First-principles data

Within r²SCAN, Ca3Ir4Si4 (I-43m) is found to have an isochoric molar heat capacity at 50 K of 68 J/(mol K), an isochoric molar heat capacity at 100 K of 148 J/(mol K), an isochoric molar heat capacity at 200 K of 221 J/(mol K), an isochoric molar heat capacity at 298 K of 246 J/(mol K), an isochoric molar heat capacity at 600 K of 266 J/(mol K) and an isochoric molar heat capacity at 1000 K of 272 J/(mol K).
Within r²SCAN, Y2AgIn (P4/mmm, no. 123) is found to have an energy above hull (E_hull) of 12 meV/atom, a crystal binding energy relative to isolated atoms of 3.86 eV/atom, a total density of states (TDOS) at EF of 0.63 per eV per atom, a γ_band of 5.92 mJ/(mol K²) and a density of 6.58 g/cm³.
Ni8Ga7Ge (R3, no. 146) (double counting: fixed, bands: r2scan, kelvin: 600) was studied in r2SCAN+DMFT at 600 K with a fixed double counting, where its magnetic-ion contribution to the states at the poorer edge of the DMFT gap (0 if there is no gap or a wide band sets it) equals 0.00 % and its electronic heat capacity coefficient by DMFT equals 8 mJ/(mol K²).
ordered ZnTe0.25Se0.75 (R3m, no. 160) was studied in r2SCAN+rVV10, where its vibrational entropy at 50 K equals 10.4 J/(mol K), its vibrational entropy at 100 K equals 28.0 J/(mol K), its vibrational entropy at 200 K equals 56.0 J/(mol K), its vibrational entropy at 298 K equals 74.4 J/(mol K), its vibrational entropy at 600 K equals 108.4 J/(mol K) and its vibrational entropy at 1000 K equals 133.6 J/(mol K).
YMg14Cu (P-6m2, no. 187) was studied in r²SCAN, where its energy above hull (E_hull) equals 75 meV/atom, its crystal binding energy relative to isolated atoms equals 1.97 eV/atom, its total density of states (TDOS) at EF equals 0.44 per eV per atom, its γ_band equals 16.5 mJ/(mol K²) and its density equals 2.27 g/cm³.
Cs2ScRuO6 (Fm-3m) was studied in PBEsol+DMFT, where its Sommerfeld parameter γ equals 18.73 mJ/(mol K²).
Y5Ru2Ga (I4/mcm) was studied in r²SCAN, where its energy above hull (E_hull) equals 29 meV/atom, its crystal binding energy relative to isolated atoms equals 4.92 eV/atom, its total density of states (TDOS) at EF equals 0.69 per eV per atom, its γ_band equals 13.04 mJ/(mol K²) and its density equals 6.09 g/cm³.
Within r2SCAN, harmonic, at constant volume, Zr5CTe3 (Pnma, no. 62) is found to have a harmonic vibrational heat capacity at 298 K calculated with r2SCAN of 206.1 J/(mol K).
Within r²SCAN, Li-natrolite (Li2Al2Si3O10·2H2O) is found to have a vibrational entropy at 50 K of 21 J/(mol K), a vibrational entropy at 100 K of 83 J/(mol K), a vibrational entropy at 200 K of 218 J/(mol K), a vibrational entropy at 298 K of 338 J/(mol K), a vibrational entropy at 600 K of 623 J/(mol K) and a vibrational entropy at 1000 K of 874 J/(mol K).
La3Ni7Au2 (R-3m) was studied in r²SCAN, where its energy above hull (E_hull) equals 111 meV/atom, its crystal binding energy relative to isolated atoms equals 4.59 eV/atom, its total density of states (TDOS) at EF equals 0.59 per eV per atom, its γ_band equals 16.8 mJ/(mol K²), its density equals 10.24 g/cm³ and its ΔEf with SOC equals -0.335 eV/atom.
α-quartz-type BAsO4 was studied in r²SCAN, where its vibrational entropy at 50 K equals 3.6 J/(mol K), its vibrational entropy at 100 K equals 16.8 J/(mol K), its vibrational entropy at 200 K equals 49.2 J/(mol K), its vibrational entropy at 298 K equals 79.2 J/(mol K), its vibrational entropy at 600 K equals 155.4 J/(mol K) and its vibrational entropy at 1000 K equals 223.8 J/(mol K).
Within a learned potential, quasi-harmonic to first order, at constant pressure, without any electrons' part, on a structure that the potential relaxed and DFT didn't, KAg2Cl3 (Immm, no. 71) is found to have a MLIP-predicted specific heat at constant pressure at 300 K of 153.0 J/(mol K).
YCu2O4 (I4_1/a, no. 88) was studied in PBEsol+DMFT, where its Sommerfeld parameter γ equals 18.942 mJ/(mol K²).
Within PBEsol+DMFT, NbZnGa (P6_3/mmc, no. 194) is found to have a Sommerfeld parameter γ of 8.043 mJ/(mol K²).
C12H16AgBF4N4O2 (P-4, no. 81) was studied in r2SCAN+rVV10, where its isochoric molar heat capacity at 50 K equals 132 J/(mol K), its isochoric molar heat capacity at 100 K equals 228 J/(mol K), its isochoric molar heat capacity at 200 K equals 340 J/(mol K), its isochoric molar heat capacity at 298 K equals 428 J/(mol K), its isochoric molar heat capacity at 600 K equals 640 J/(mol K) and its isochoric molar heat capacity at 1000 K equals 788 J/(mol K).
HfZr5N6 (C2/m, no. 12) was studied in r²SCAN, where its energy above hull (E_hull) equals 27 meV/atom, its crystal binding energy relative to isolated atoms equals 7.23 eV/atom, its total density of states (TDOS) at EF equals 0.31 per eV per atom, its γ_band equals 8.9 mJ/(mol K²), its density equals 8.30 g/cm³ and its ΔEf with SOC equals -1.930 eV/atom.
Within a learned potential, harmonic, at constant volume, on a structure that the potential relaxed and DFT didn't, CsNa3TiS4 (P-43m) is found to have a harmonic phonon heat capacity at 298 K calculated with a machine-learned potential of 206.1 J/(mol K).
Within r²SCAN, Ba2RhPt3Sb4 (P-4m2, no. 115) is found to have an energy above hull (E_hull) of 19 meV/atom, a crystal binding energy relative to isolated atoms of 4.54 eV/atom, a total density of states (TDOS) at EF of 0.58 per eV per atom, a γ_band of 13.7 mJ/(mol K²), a density of 9.99 g/cm³ and a ΔEf with SOC of -0.841 eV/atom.
Within r²SCAN, MoNi4Rh (F-43m) is found to have an energy above hull (E_hull) of 41 meV/atom, a crystal binding energy relative to isolated atoms of 4.99 eV/atom, a total density of states (TDOS) at EF of 0.85 per eV per atom, a γ_band of 11.94 mJ/(mol K²) and a density of 10.27 g/cm³.
Ca3SbP (Pnma, no. 62) was studied in r2SCAN+rVV10, where its isochoric molar heat capacity at 50 K equals 41.5 J/(mol K), its isochoric molar heat capacity at 100 K equals 80.5 J/(mol K), its isochoric molar heat capacity at 200 K equals 109.5 J/(mol K), its isochoric molar heat capacity at 298 K equals 117.0 J/(mol K), its isochoric molar heat capacity at 600 K equals 123.0 J/(mol K) and its isochoric molar heat capacity at 1000 K equals 124.0 J/(mol K).
Within r²SCAN, LiScS2 (R-3m) is found to have a vibrational entropy at 50 K of 4.4 J/(mol K), a vibrational entropy at 100 K of 23.2 J/(mol K), a vibrational entropy at 200 K of 68.0 J/(mol K), a vibrational entropy at 298 K of 102.0 J/(mol K), a vibrational entropy at 600 K of 168.0 J/(mol K) and a vibrational entropy at 1000 K of 218.0 J/(mol K).
Within r²SCAN, Ba8Sr2In (P-1, no. 2) is found to have an energy above hull (E_hull) of 41 meV/atom, a crystal binding energy relative to isolated atoms of 2.13 eV/atom, a total density of states (TDOS) at EF of 0.71 per eV per atom, a γ_band of 18.5 mJ/(mol K²) and a density of 3.59 g/cm³.
Cu2CdSiTe2S2 (Fmm2) was studied in r²SCAN, where its vibrational entropy at 50 K equals 46.4 J/(mol K), its vibrational entropy at 100 K equals 114.4 J/(mol K), its vibrational entropy at 200 K equals 218.4 J/(mol K), its vibrational entropy at 298 K equals 289.6 J/(mol K), its vibrational entropy at 600 K equals 423.2 J/(mol K) and its vibrational entropy at 1000 K equals 524.0 J/(mol K).
Within r2SCAN+rVV10, a-Al0.5Ca0.34B0.16O0.69N0.42 (remark: a learned potential made the glass) is found to have a vibrational entropy at 300 K of 1.90 k_B per atom and a phonon zero-point energy of 87.9 meV/atom.